Within r2SCAN+rVV10, LuVBi₂ (I4mm) is found to have a volume of the conventional unit cell (160 atoms) of 4168 Å³.

Within DFT (LDA), ordered CsHgSbSe₁.₅S₁.₅ (Cm) is found to have a cell volume (24 atoms) of 690.7 Å³.

Within DFT-r2SCAN, AgHg₂BSe₄ (I4̄) is found to have a cell volume of 386.9 Å³ and a number of atoms in the cell of 16.

Sb₂OS₂ (Pnma) was studied in r2SCAN+rVV10, where its unit cell volume (20 atoms) equals 447.4 Å³.

Ge3Si (R-3) was studied in DFT-r2SCAN, where its cell volume V (hexagonal axes) equals 488.4 Å³ and its number of formula units Z equals 6.

Within DFT-PBEsol, Ni₂Ge (P6₃/mmc) is found to have a cell volume V (Z = 2) of 68.61 Å³ and a volume per atom of 11.43 Å³.

Within DFT-PBEsol, Sn2SiGe3 (P3m1) is found to have a volume of the unit cell (6 atoms) of 156.3 Å³.

Within DFT (LDA), Sc₂Co₄BCSi₂ (Amm2) is found to have a cell volume (Z = 2) of 219.0 Å³.

Cs₂LiSbBr₆ (P4/mmm) was studied in revPBE+D3(BJ), where its unit cell volume (Z = 1) equals 350.7 Å³.

Co₈TiMn₃Ga₄ (Pm3̄m) was studied in DFT-r2SCAN, where its unit cell volume (16 atoms) equals 187.4 Å³ and its volume per atom equals 11.71 Å³.

TaNi₆Sn (P4/mmm) was studied in DFT-PBEsol, where its conventional cell volume (Z = 1) equals 97.38 Å³.

Within DFT-PBEsol, VMnO4 (Cmmm) is found to have a unit cell volume of 112.2 Å³ and a number of atoms in the cell of 12.

Within DFT-r2SCAN, BNbO4 (F-43m) is found to have a cell volume V of 438.5 Å³, a number of atoms in the cell of 24 and a volume per atom of 18.27 Å³.

Within DFT-HSE06, Pb2LaTaO6 (R-3) is found to have a unit cell volume (hexagonal axes, 30 atoms) of 466.7 Å³ and a volume per atom of 15.56 Å³.

Within PET-OMat-S (machine-learned potential), Ni₃S₂ (R32) is found to have a conventional cell volume (hexagonal axes) of 200.3 Å³ and a number of atoms in the cell of 15.

Na2W2O7 (P-1) was studied in r2SCAN+rVV10, where its volume of the conventional unit cell equals 287.3 Å³ and its number of atoms in the cell equals 22.

Ni₇CuSi₄ (P6̄2m) was studied in DFT-r2SCAN, where its unit cell volume (36 atoms) equals 390.2 Å³.

Within DFT-r2SCAN, AgHgInTe₃ (Cm) is found to have a unit-cell volume of 415.1 Å³ and a number of formula units Z of 2.

Rb2USb2Se6 (C2/m) was studied in r2SCAN+rVV10, where its unit cell volume equals 725.8 Å³ and its number of atoms in the cell equals 22.

Within DFT-r2SCAN, ordered Ta₀.₅Nb₁.₅O₅ (Pm) is found to have a unit cell volume of 240.8 Å³, a number of atoms in the cell of 14 and a volume per atom of 17.20 Å³.

IrP₂O₅ (P1̄) was studied in DFT-r2SCAN, where its cell volume (Z = 2) equals 210.4 Å³.

SnHfO₄ (Cmmm) was studied in DFT-r2SCAN, where its unit-cell volume (12 atoms) equals 147.6 Å³ and its volume per atom equals 12.30 Å³.

Within PET-MAD-S 1.6+D3(BJ) (machine-learned potential), 1T-HfSe₂ (P3̄m1) is found to have a conventional cell volume of 75.42 Å³, a number of atoms in the cell of 3 and a volume per atom of 25.14 Å³.

HP-LaPtSn was studied in DFT-PBE, where its conventional cell volume (9 atoms) equals 218.0 Å³.